Calculated properties

| formula | space group | case | method | remark | result |
|---|---|---|---|---|---|
| Rb<sub>2</sub>SrCd<sub>2</sub>S<sub>4</sub> | #12 | - | r2SCAN | without LO-TO splitting | highest zone-center phonon 295 cm⁻¹ |
| Mn<sub>2</sub>ZrS<sub>4</sub> | #91 | - | r2SCAN | - | rms displacement along one axis at 298 K (Mn) 0.111 Å; rms displacement along one axis at 298 K (Zr) 0.105 Å; rms displacement along one axis at 298 K (S) 0.100 Å |
| Hf3Fe2Ni | P4/mmm | - | BLYP | - | volume 16.2 Å³ per atom |
| Y<sub>2</sub>Ni<sub>3</sub>Cu(10-10) surface | #194 | thickness t = 8.8 Å | r2SCAN+rVV10 | - | work function 3.20 eV |